DFT results

Formula & Symmetry & System & Theory & E$_{B}$ referred to the valence-band maximum (VBM) [eV] & Core-electron binding energy shift (ΔCEBE) [eV] & Initial-state core-level shift [eV] & Core-hole screening contribution to the binding energy shift [eV] \\
\hline
AuAsO4 & C2/c & As 3d core level, reference: arsenic, in space group 166 & DFT-r2SCAN & 42.23 & 0.53 & -0.75 & 1.28 \\
orthorhombic NbLa$_{3}$O$_{7}$ & Cmcm, orthorhombic & O(1s) photoemission peak, reference: IrO2, in space group 136 & DFT-r2SCAN & 527.53 & -2.47 & -3.69 & 1.22 \\